Within r²SCAN, Tl8B2Se6BrCl [Cm] is found to have a volume of the unit cell of 1090 Å³, a number of formula units Z of 2 and a volume per atom of 30.29 Å³.
Within HSE, ZrMg2GeO6 [R3] is found to have a volume of the unit cell (hexagonal axes) of 313.8 Å³ and a number of atoms in the cell of 30.